DFT results

* La5B2N6 (C2/m, no. 12): r2SCAN magnetic moment 0.00 μB/formula unit
* AgCuSe (Cmcm, no. 63): HSE06 magnetic moment 0.00 μB/formula unit
* EuCuGa2 (Cmcm, no. 63): PBEsol (remark: other calculations of this phase find no net moment) magnetic moment 6.94 μB/formula unit
* Ruddlesden-Popper Sr2TiO4: r2SCAN magnetic moment 0.00 μB/formula unit
* Ca3Ni7B2 (R-3m, no. 166): r2SCAN magnetic moment 0.00 μB/formula unit
* Mn4GaAlB4 (C2/m, no. 12): PBE (remark: another spin order may be lower) magnetic moment 1.67 μB/formula unit
* Co2RhGa3 (P4/mmm): r2SCAN magnetic moment 0.00 μB/formula unit
* CuPdPuO6 (P-1, no. 2): r2SCAN+U magnetic moment 2.00 μB/formula unit
* LiNiC2O6 (R-3, no. 148): PBEsol (remark: another spin order may be lower) magnetic moment 1.0 μB/formula unit
* PdCoCu4 (Pmmm, no. 47): PBEsol+SOC (remark: another spin order may be lower) magnetic moment 1.50 μB/formula unit
* V4Mn3Cu (Im-3m, no. 229): r2SCAN magnetic moment 1.07 μB/formula unit
* Sc2Te3 (P21/m): PBEsol magnetic moment 0.00 μB/formula unit
* Na3HgBiO (Cmcm, no. 63): r2SCAN magnetic moment 0.00 μB/formula unit
* Mn3C2 (R-3c, no. 167): PBEsol magnetic moment 5.0 μB/formula unit
* BaAlO(BO3) (P2_1/c, no. 14): r2SCAN magnetic moment 0.00 μB/formula unit
* KCl3 (Pnma): r2SCAN+rVV10 magnetic moment 0.00 μB/formula unit
* RbCa2Mo2ReO12 (P2/c, no. 13): r2SCAN magnetic moment 0.00 μB/formula unit
* BaCrOF4 (Fdd2, no. 43): PBE+U (remark: another spin order may be lower) magnetic moment 2.00 μB/formula unit
* ZnSnP2 (P-4m2, no. 115): r2SCAN+rVV10 magnetic moment 0.00 μB/formula unit
* AgCuAl2S4 (I-4): r2SCAN magnetic moment 0.00 μB/formula unit
* TiAl (P-6m2, no. 187): PBE magnetic moment 0.04 μB/formula unit
* Ti15Sn4WO40 (P1, no. 1): r2SCANh magnetic moment 2.00 μB/formula unit
* MnZnO2 (P-4m2, no. 115): PBEsol (remark: other calculations of this phase find no net moment) magnetic moment 4.97 μB/formula unit
* Cr5B3 (I4/mcm, no. 140): PBE+D3 magnetic moment 0.00 μB/formula unit